Calculated properties

rhombohedral MgCdHg2Te4 (R3m) by r²SCAN -> cell volume (hexagonal axes) 840.6 Å³, number of formula units Z 3
Ba2SrMoO6 (I4/m) by r²SCAN -> cell volume 314.6 Å³, number of formula units Z 2
FeOF (P21/c) by r2SCAN+U -> cell volume 131.6 Å³, number of formula units Z 4
monoclinic Nb16V15O76(SeO4) (Cm) by r²SCAN -> cell volume (Z = 2) 3687 Å³
triclinic Sr16V7MoO32 (P-1) by r2SCAN+U -> cell volume 748.2 Å³, number of formula units Z 1
rhombohedral Li8MgGe (R-3m) by GGA-PBE -> cell volume (hexagonal axes, 60 atoms) 1071 Å³
monoclinic Ta2TiVC3 (Cm) by GGA-PBEsol -> cell volume 160.5 Å³, number of formula units Z 2, volume per atom 11.46 Å³
NaZnP (P63/mmc) by r²SCAN -> cell volume 119.3 Å³, number of atoms in the cell 6
α-ThSi2-type LaSi2 (I41/amd) by vdW-DF2 -> cell volume (12 atoms) 284.8 Å³
monoclinic RbLu2NbO6 (C2/m) by HSE -> cell volume (Z = 4) 559.2 Å³, volume per atom 13.98 Å³
trigonal HfZrS2Se2 (P3m1) by PBE+D3(BJ) -> cell volume (6 atoms) 137.7 Å³
GdFe2B2 (I4/mmm) by GGA-PBEsol -> cell volume 120.6 Å³, number of atoms in the cell 10, volume per atom 12.06 Å³
tetragonal LiAlS2 (P-4m2) by r2SCANh -> cell volume (Z = 1) 77.49 Å³, volume per atom 19.37 Å³
tetragonal RbMg4P2As (P4/mmm) by PBEsol+D3(BJ) -> cell volume 186.7 Å³, number of atoms in the cell 8
orthorhombic RbAg3Al2 (Cmcm) by r²SCAN -> cell volume (Z = 4) 552.0 Å³
VMo (Pm-3m) by optB88-vdW -> cell volume (Z = 1) 29.04 Å³
wolframite-type ScTaO4 (P2/c) by r²SCAN -> cell volume (Z = 2) 139.7 Å³
monoclinic In3SbSe3Te3 (Pm) by PBE+D3(BJ) -> cell volume 278.1 Å³, number of formula units Z 1
orthorhombic Ti2Ni3Si4 (Cmce) by GGA-PBEsol -> cell volume 444.0 Å³, number of atoms in the cell 36
BaTiO3 (R-3) by r²SCAN -> cell volume (hexagonal axes, 30 atoms) 432.7 Å³, volume per atom 14.42 Å³
β-GaS (P63/mmc) by r2SCAN+D3 -> cell volume 172.5 Å³, number of atoms in the cell 8, volume per atom 21.56 Å³
Zn2HfO4 (C2/m) by r²SCAN -> cell volume 178.1 Å³, number of atoms in the cell 14, volume per atom 12.72 Å³
monoclinic CaLaPt4 (C2/m) by vdW-DF2 -> cell volume 293.6 Å³, number of formula units Z 2
trigonal MgYNi2Ga2 (P-3m1) by SevenNet-l3i5 (machine-learned potential) -> cell volume (Z = 1) 101.2 Å³, volume per atom 16.87 Å³